Within PBEsol, SnS2 in Pa-3 is found to have a volume of the unit cell (Z = 4) of 304.5 Å³.
Zn3Ir2NiLa3 in P-62m was studied in r²SCAN, where its volume of the unit cell equals 184.4 Å³ and its number of formula units Z equals 1.
Within r²SCAN+rVV10, MnLiN in P4/nmm is found to have a volume of the unit cell (Z = 2) of 60.36 Å³.
Al5Sr in F-43m was studied in PBEsol, where its volume of the unit cell equals 493.2 Å³ and its number of atoms in the cell equals 24.
SnZn2Ba2As in P-6m2 was studied in MACE-MPA-0 (machine-learned potential), where its volume of the unit cell (Z = 1) equals 182.8 Å³ and its volume per atom equals 30.46 Å³.
orthorhombic Sb2Se3 was studied in optB88-vdW, where its volume of the unit cell equals 585.7 Å³ and its number of atoms in the cell equals 20.
Sn2InNi3 in P6/mmm was studied in LDA, where its volume of the unit cell equals 97.39 Å³ and its number of formula units Z equals 1.
AlNaP2Se6 in C2 was studied in MACE-MPA-0+D3(BJ) (machine-learned potential), where its volume of the unit cell equals 476.9 Å³ and its number of formula units Z equals 2.
RuZrSe in F-43m was studied in r²SCAN, where its volume of the unit cell equals 224.7 Å³ and its number of formula units Z equals 4.
N2S3O5 in Cm was studied in rev-vdW-DF2, where its volume of the unit cell (20 atoms) equals 336.8 Å³ and its volume per atom equals 16.84 Å³.
AgTl3Te2 in P21/m was studied in r²SCAN+rVV10, where its volume of the unit cell equals 366.0 Å³ and its number of formula units Z equals 2.
Within HSE06, CdIr5NiMgB2 in P2/m is found to have a volume of the unit cell of 261.2 Å³ and a number of atoms in the cell of 20.
CdSb2 in P21/m was studied in PBEsol, where its volume of the unit cell equals 164.2 Å³ and its number of formula units Z equals 2.
Within r²SCAN, CoCaO3 in C2/m is found to have a volume of the unit cell (60 atoms) of 639.6 Å³.
Cu3Ti2 in I4/mmm was studied in r²SCAN, where its volume of the unit cell equals 136.5 Å³ and its number of atoms in the cell equals 10.
ZrPdNiSn in F-43m was studied in mBEEF, where its volume of the unit cell equals 264.1 Å³ and its number of formula units Z equals 4.
Within PBEsol, Sc4AsSeS2 in Cmmm is found to have a volume of the unit cell of 296.6 Å³ and a number of atoms in the cell of 16.
Within r²SCAN, Zn3CdS3Te in P3m1 is found to have a volume of the unit cell of 185.5 Å³ and a number of formula units Z of 1.
Al2GaHf in Fmmm was studied in HISS, where its volume of the unit cell (16 atoms) equals 272.3 Å³.
TiCaN2 in Pmmn was studied in r²SCAN, where its volume of the unit cell (8 atoms) equals 106.8 Å³.
WMo4Al2 in R3m was studied in HSEsol, where its volume of the unit cell (hexagonal axes, Z = 3) equals 317.7 Å³ and its volume per atom equals 15.13 Å³.
Within r²SCAN+U, TiCrCa2O6 in P21/c is found to have a volume of the unit cell (20 atoms) of 216.6 Å³.
ordered PuAs0.25P0.75 in Pm-3m was studied in PBEsol, where its volume of the unit cell equals 178.0 Å³ and its number of atoms in the cell equals 8.
WO2Cl2 in Pmc21 was studied in LDA, where its volume of the unit cell equals 222.5 Å³ and its number of atoms in the cell equals 10.
Within GFN1-xTB (tight binding), 4H-Ge is found to have a volume of the unit cell of 195.0 Å³ and a number of atoms in the cell of 8.
Ru3Zr3As4 in I-43d was studied in r²SCAN, where its volume of the unit cell (Z = 4) equals 748.0 Å³.
Within Tersoff (force field), SiGe7 in P-43m is found to have a volume of the unit cell of 178.2 Å³ and a number of formula units Z of 1.
orthorhombic ZrCaO3 in Pnma was studied in SevenNet-0 (machine-learned potential), where its volume of the unit cell equals 266.5 Å³ and its number of atoms in the cell equals 20.
Within PBE+D3(BJ), W2Se3S in Cm is found to have a volume of the unit cell of 462.5 Å³ and a number of formula units Z of 4.
PbTe3 in P4/mmm was studied in r²SCAN, where its volume of the unit cell equals 134.8 Å³ and its number of atoms in the cell equals 4.
Within HSE06, NiAgPd2In2 in P3m1 is found to have a volume of the unit cell (6 atoms) of 97.78 Å³.
Within PBE, Ga2CuInO4 in P-6m2 is found to have a volume of the unit cell (Z = 1) of 98.33 Å³ and a volume per atom of 12.29 Å³.